Computed values

Within r²SCAN+U+rVV10, by a search for non-collinear orders, trigonal Fe3SbO6 in P-3 is found to have a net moment with spins free to turn of 0.00 μB per formula unit.